Calculated properties

crystal  symmetry  functional  remark  result
AgC2F6O6SSe  P1  r2SCAN+D3(BJ)  -  density of states within about 0.4 eV of the Fermi level 0.143 states/eV per atom; highest zone-centre vibration of the computed cell 1266 cm⁻¹; energy of mixing from AgC2S2O6F6 and AgC2Se2O6F6 in the P-1 structure -0.550 meV/atom
P2S6Ti  R3  r²SCAN  signs depend on the cell's orientation  second-harmonic coefficient (d22) 37.0 pm/V; second-harmonic coefficient (d31) -1.37 pm/V; second-harmonic coefficient (d33) 1.22 pm/V; second-harmonic coefficient (d11) 0.45 pm/V
magnesium scandium selenide  P21/c  r²SCAN  -  shear modulus 30 GPa; Young's modulus 77 GPa
Fe3Si  P63/mmc  r²SCAN  -  colour CIELAB (L*) 80; colour CIELAB (a*) -1; colour CIELAB (b*) 1; colour CIELAB (C*) 2